Computed values

| formula | symmetry | method | result |
|---|---|---|---|
| Ag12Zn3In | P4/mmm | DFT (r2SCAN) | ⟨q_Bader⟩(Ag) -0.12 e; ⟨q_Bader⟩(Zn) 0.33 e; ⟨q_Bader⟩(In) 0.44 e |
| La4GeSb2 | I-42d | r2SCAN+rVV10 | ⟨q_Bader⟩(La) 1.33 e; ⟨q_Bader⟩(Ge) -1.91 e; ⟨q_Bader⟩(Sb) -1.71 e |
| Pb3Cu3(PO4)4 | C2/c | r2SCAN+U | ⟨q_Bader⟩(Pb) 1.55 e; ⟨q_Bader⟩(Cu) 1.31 e; ⟨q_Bader⟩(P) 3.86 e; ⟨q_Bader⟩(O) -1.50 e |
| RbTl2Br4 | P2/m | r2SCAN+rVV10 | ⟨q_Bader⟩(Rb) 0.85 e; ⟨q_Bader⟩(Tl) 0.79 e; ⟨q_Bader⟩(Br) -0.61 e |
| AgPuH2Br8 | P-1 | r2SCAN+rVV10 | ⟨q_Bader⟩(Ag) 0.64 e; ⟨q_Bader⟩(Pu) 2.04 e; ⟨q_Bader⟩(H) 0.20 e; ⟨q_Bader⟩(Br) -0.38 e |
| CaYPt10 | Pmmm | DFT (r2SCAN) | ⟨q_Bader⟩(Ca) 1.51 e; ⟨q_Bader⟩(Y) 1.98 e; ⟨q_Bader⟩(Pt) -0.35 e |
| ScMg4Ag5 | P4/mmm | DFT (r2SCAN) | ⟨q_Bader⟩(Sc) 1.55 e; ⟨q_Bader⟩(Mg) 1.55 e; ⟨q_Bader⟩(Ag) -1.55 e |
| BaPb2Ti2O7 | R32 | DFT (r2SCAN) | ⟨q_Bader⟩(Ba) 1.69 e; ⟨q_Bader⟩(Pb) 1.27 e; ⟨q_Bader⟩(Ti) 2.21 e; ⟨q_Bader⟩(O) -1.24 e |
| Y(CO3)2 | I-42d | DFT (r2SCAN) | ⟨q_Bader⟩(Y) 2.41 e; ⟨q_Bader⟩(C) 2.45 e; ⟨q_Bader⟩(O) -1.22 e |
| Rb3BiO3 | P213 | DFT (r2SCAN) | ⟨q_Bader⟩(Rb) 0.82 e; ⟨q_Bader⟩(Bi) 1.47 e; ⟨q_Bader⟩(O) -1.31 e |
| Pt7BiSb2 | I4/mmm | DFT (r2SCAN) | ⟨q_Bader⟩(Pt) -0.44 e; ⟨q_Bader⟩(Bi) 1.00 e; ⟨q_Bader⟩(Sb) 1.04 e |
| CsRbMgSn | Amm2 | DFT (r2SCAN) | ⟨q_Bader⟩(Cs) 0.64 e; ⟨q_Bader⟩(Rb) 0.71 e; ⟨q_Bader⟩(Mg) 1.05 e; ⟨q_Bader⟩(Sn) -2.41 e |